Simulation summary

According to HISS, Nb₆NiBi₂ in No. 189 has a volume of the conventional unit cell of 167.7 Å³ and a number of atoms in the cell of 9. At the DFT (r2SCAN) level, Sc2HfNbGe2 in P-4m2 shows a cell volume of 118.5 Å³ and a number of atoms in the cell of 6. At the DFT (r2SCAN) level, Mg3ScTi15N20 in R3m shows a unit cell volume (hexagonal axes) of 1136 Å³ and a number of formula units Z of 3. According to r²SCAN+rVV10, KSnBi in No. 186 has a unit cell volume (6 atoms) of 228.1 Å³. According to r²SCAN+rVV10, TiSnTe₄ in No. 10 has a unit cell volume (Z = 1) of 183.4 Å³. At the DFT (PBE) level, Sc2GeSiO7 in Cm shows a cell volume (Z = 2) of 271.1 Å³ and a volume per atom of 12.32 Å³. According to DFT (r2SCAN), Zr₂WO₄(PO₄)₂ in No. 60 has a volume of the conventional unit cell of 1075 Å³ and a number of formula units Z of 4. At the hybrid DFT (HSE06) level, Na2PO3 in C2/m shows a volume of the conventional unit cell (Z = 4) of 325.9 Å³ and a volume per atom of 13.58 Å³.